Simulation summary

Calculations on AlB2-type HfB2 (uniaxial [0001] strain of -0.8%) with r2SCAN meta-GGA yield a density of states within about 0.2 eV of the Fermi level of 0.097 states/eV per atom, a Drude plasma energy (mean over directions) of 4.809 eV, a Drude plasma energy (in the basal plane) of 4.902 eV, a Drude plasma energy (along c) of 4.618 eV, a resistivity times mean free path, ρλ (mean over directions) of 22.01 10⁻¹⁶ Ω m² and a resistivity times mean free path, ρλ (in the basal plane) of 21.09 10⁻¹⁶ Ω m².
With r2SCAN meta-GGA, we obtain for PdZnAs [P-62m] a volume of 16.2 Å³ per atom.
Calculations on barium indium titanium oxide (Ba4In2Ti2O11) [Amm2] with HSE06 hybrid DFT yield a formation energy of -2.67 eV per atom.
Calculations on a two-dimensional structure of niobium tungsten sulfide (NbWS4) [C2/m] (thickness of 2 layers) with PBE+D3(BJ) yield a cleavage energy of 0.58 J/m².
With r2SCAN meta-GGA, we obtain for scandium rhodium carbide (ScRh3C) [Pm-3m] a density of 9.01 g/cm³, a cohesive energy of 6.14 eV/atom and a states at Fermi level of 0.09 per eV per atom.
Calculations on U4As3N4 [Amm2] with r2SCAN meta-GGA yield a formation energy of -1.45 eV per atom.
Experimentally, unstrained ZnS (zinc blende, F-43m) has a band gap of 3.68 eV (direct, bulk). With HSE06@PBE, we obtain for zincblende ZnS [F-43m] (uniaxial [111] strain of -0.75%) a computed band gap of 3.40 eV.
Measurements on Na2BeF4 (Pnma) find a density of 2.475 g/cm³ (orthorhombic S1_2). Calculations on olivine-type Na2BeF4 with r2SCAN+rVV10 yield a density of 2.58 g/cm³, an energy above competing phases of -25 meV/atom and a cohesive energy of 4.66 eV/atom.
In the lab, Cd (P63/mmc) shows a bulk modulus of 46.7 GPa (298 K, isothermal). Calculations on hcp Cd [P63/mmc] with DFT (PBEsol) yield a bulk modulus of 60 GPa.
With DFT (PBEsol), we obtain for TiSiC2 [R3m] (uniaxial [1-100] strain of +1%) a shear modulus (Hill average) of 65.94 GPa, a Young's modulus (Hill average) of 176.9 GPa, an energy relative to the unstrained cell of 1.006 meV/atom, a uniaxial stress, positive in tension of 2.912 GPa and a Poisson's ratio (Hill average) of 0.341.
Calculations on rubidium zinc palladium fluoride (Rb2ZnPdF6) [I4/m] with r2SCAN meta-GGA yield a formation energy of -2.44 eV per atom.
With r2SCAN+D3(BJ)-ATM, we obtain for a two-dimensional structure of 3R-WS2 [R3m] (thickness of 4 layers) a cleavage energy of 0.33 J/m².